Compound	Symmetry	Functional	D_calc [g cm⁻³]	Energy above the convex hull of competing phases [meV atom⁻¹]	Cohesive energy [eV/atom]
Rb2UO2Cl4	C2/m, No. 12	DFT (r2SCAN)	4.00	-72	4.50
Be2ThB2O7	Pmn2_1, No. 31	DFT (r2SCAN)	6.32	25	6.91